r2SCAN meta-GGA run on Hf2Ti3N4 (space group P-3m1, No. 164) finished: total spin moment = 0.00 μB per formula unit
GGA-PBEsol run on CaSc3AsSe3 (space group Pm-3m, No. 221) finished: total spin moment = 0.00 μB per formula unit
r2SCAN meta-GGA run on EuTb2S4 (space group I-42d, No. 122) (remark: 4f moments left out; the magnetic order is undecided) finished: total spin moment = 7.0 μB per formula unit
r2SCAN+rVV10 run on Bi2GeTe4 (space group R-3m, No. 166) finished: total spin moment = 0.00 μB per formula unit
r2SCAN+rVV10 run on BaMgZnSe3 (space group Cmcm, No. 63) finished: total spin moment = 0.00 μB per formula unit